First-principles data

Hg1 Y1 (Pm3̄m, cubic) was studied in DFT-r2SCAN, where its unit-cell volume (2 atoms) equals 50.86 Å³ and its volume per atom equals 25.43 Å³.
Within DFT-r2SCAN, Ca2 O10 Si3 Zr1 (P1̄, triclinic) is found to have a cell volume V of 182.7 Å³ and a number of formula units Z of 1.
Al1 Ru3 Sb4 (P2/m, monoclinic) was studied in r2SCAN+rVV10, where its unit-cell volume equals 310.7 Å³, its number of atoms in the cell equals 16 and its volume per atom equals 19.42 Å³.
Within DFT-r2SCAN, Ba3Zn2As4 (C2/m) is found to have a unit-cell volume of 506.7 Å³ and a number of formula units Z of 2.
magnesium metaphosphate (C2/c, monoclinic) was studied in MACE-MPA-0 (machine-learned potential), where its unit cell volume equals 422.7 Å³, its number of atoms in the cell equals 36 and its volume per atom equals 11.74 Å³.
Within DFT-PBEsol, Br5 Cl1 N2 Y4 (Cm, monoclinic) is found to have a conventional cell volume of 598.9 Å³ and a number of formula units Z of 2.
Within DFT-PBEsol, Mg2PCl (R3m) is found to have a cell volume (hexagonal axes, 12 atoms) of 297.6 Å³.
Na1 O6 Ra2 Re1 (Fm3̄m, cubic) was studied in PET-MAD-S 1.6 (machine-learned potential), where its unit cell volume (40 atoms) equals 599.1 Å³.